WAl glass (atomic ratio W:Al = 76:24); r2SCAN (remark: a learned potential made the glass; some cells are partly ordered); vibrational specific heat (harmonic, T = 100 K) 0.107 kJ/(kg K); vibrational specific heat (harmonic, T = 150 K) 0.133 kJ/(kg K); vibrational specific heat (harmonic, T = 200 K) 0.146 kJ/(kg K); vibrational specific heat (harmonic, T = 250 K) 0.154 kJ/(kg K); vibrational specific heat (harmonic, T = 300 K) 0.159 kJ/(kg K); vibrational specific heat (harmonic, T = 400 K) 0.164 kJ/(kg K)
defect chalcopyrite cadmium aluminum sulfide in I-4, no. 82, electrons in the conduction band; HSE06 + spin-orbit coupling; Seebeck coefficient S at T = 900 K and doping concentration 1e+18 cm⁻³ -477 uV/K; Seebeck coefficient S at T = 900 K and doping concentration 1e+19 cm⁻³ -282 uV/K; Seebeck coefficient S at T = 900 K and doping concentration 1e+20 cm⁻³ -117 uV/K
C4H20MnN4Te2 in C2/c; r2SCAN+rVV10; electron effective mass 6.70 m_0
K2Sb4S7 in C2/c, at 300 K; r2SCAN+rVV10; κph ∥ a 0.70 W/(m K); LTC along the b-axis 0.55 W/(m K); lattice thermal conductivity κl in the c direction 0.77 W/(m K)
CsTlI4 (cesium thallium iodide) in P2_1/c, no. 14; r2SCAN+rVV10 shifted to the HSE06 gap; refractive index at 589 nm nearly parallel to a* 2.46; b-axis refractive index at 589 nm 2.51; n(589 nm) at 7° from c 2.71
Li2Sr3 intermetallic in P4_2/mnm, no. 136; r2SCAN; shortest Li–Li distance 3.16 Å; Li–Sr nearest-neighbor distance 3.66 Å
CaMg2AgIn4 intermetallic in R-3m, no. 166; r2SCAN; σ_abs/V for a small spherical nanoparticle in water at λ = 400–700 nm 12 μm²/μm³; σ_abs/V for a small spherical nanoparticle in water at λ = 700–1350 nm 2.1 μm²/μm³
C18H18N4NiO6 in P-1; r2SCAN+rVV10; electron effective mass me* at 4° to [110] 3.1 m_0; electron effective mass me* at 23° to [1−11] 12 m_0; electron effective mass me* at 14° to [011] 34 m_0
Ce2AcCuN4 (cerium actinium copper nitride) in Cmcm, no. 63; r2SCAN; principal EFG component Vzz at the Ce site 11.2 ×10²¹ V/m²; (Vxx − Vyy)/Vzz at the Ce site 0.46; principal EFG component Vzz at the Cu site -2.81 ×10²¹ V/m²; (Vxx − Vyy)/Vzz at the Cu site 0.81; Cu quadrupolar coupling constant CQ (absolute value) 14.9 MHz; highest NQR transition frequency for Cu 8.25 MHz
Y4C7 (yttrium carbide) in P2_1/c, no. 14, electrons in the conduction band; r2SCAN + spin-orbit coupling (remark: The undoped crystal's own electrons and holes change the coefficient by 10 μV/K or more up to 10¹⁹ per cm³ at 900 K, and the second set's often at heavier doping and lower temperature too. Those values hang on the gap, and on giving electrons and holes the same relaxation time. r2SCAN usually makes a gap too narrow. HSE06 gives these bands a gap of 1.19 eV); Seebeck coefficient S at T = 900 K and doping concentration 1e+18 cm⁻³ -238 uV/K; Seebeck coefficient S at T = 900 K and doping concentration 1e+19 cm⁻³ -501 uV/K; Seebeck coefficient S at T = 900 K and doping concentration 1e+20 cm⁻³ -330 uV/K; Seebeck coefficient S at T = 900 K and doping concentration 1e+21 cm⁻³ -142 uV/K
C4H8Cl2CuN2O4 in C2/c, no. 15; r2SCAN+rVV10; principal EFG component Vzz at the N site 4.20 ×10²¹ V/m²; (Vxx − Vyy)/Vzz at the N site 0.22; N quadrupolar coupling constant CQ (absolute value) 2.07 MHz; highest NQR transition frequency for N 1.67 MHz; principal EFG component Vzz at the Cu site -13.2 ×10²¹ V/m²; (Vxx − Vyy)/Vzz at the Cu site 0.21
MgCdS2 in Cm, at 300 K; r2SCAN; cubic force at classical thermal amplitudes (% of harmonic) 22; Γ_4ph as a percentage of Γ_total for heat-carrying phonons 14; tunnelling contribution as a percentage of thermal conductivity 1
Pt2B (platinum boride) in P6_3/mmc, no. 194, +1.5% biaxial strain in the (0001) plane; HISS+SOC; computed band gap 0.00 eV
W2MoS4Se2 in P-6m2, Cr substituting for Mo, 1 in 4; r2SCAN+D3(BJ); substitutional energy 0.97 eV
BaSnTeO6 in P-31c, electrons; r2SCAN + spin-orbit coupling; highest power factor normalised by the relaxation time at 300 K 2.7 ×10¹⁰ W/(m K² s); highest power factor normalised by the relaxation time at 600 K 8.1 ×10¹⁰ W/(m K² s); highest power factor normalised by the relaxation time at 900 K 14 ×10¹⁰ W/(m K² s)
GaB2As3 in Cm, no. 8; HSE06; computed band gap 1.17 eV
umangite (Cu3Se2); r2SCAN; μ_0M_s 0.073 T; P(EF) -25 %
LaLiSTe in P3m1, no. 156; mBEEF; volume 29.4 Å3/atom
Sr3As2O in Pbam, no. 55; r2SCAN+rVV10; ΔE_hull 31 meV atom⁻¹; E_coh 4.32 eV atom⁻¹; density 4.87 g cm⁻³
film of orthorhombic TaNi3(010) on cubic HfO2(111); r2SCAN+rVV10 (remark: this method failed a lab check: work of separation); work of separation per unit area 2.11 J/m²
AlCrTaO6 (aluminum chromium tantalum oxide) in P4_2nm, no. 102, (100) surface plane, top layer 3 O, then AlCrTa, from the bulk band edges; HSE06; E_vac − E_CBM 5.78 eV
CsSbO2 in C2/c, no. 15; HSE06; ε_inf 3.27; index of refraction 1.81; Δn 0.222; optical reflectivity at photon energies below Eg 0.083; clamped-ion polarisability 9.92 Å³ per formula unit
trigonal Nd2O2Se(0001) grown on tetragonal GdVO4(110); r2SCAN+rVV10 with HSE06 band edges (remark: 4f levels left out); hole barrier from the film into the substrate 3.04 eV; electron barrier from the substrate into the film 1.56 eV
Ti2TaWC4 (titanium tantalum tungsten carbide) in I-4m2, no. 119; r2SCAN; B0 317 GPa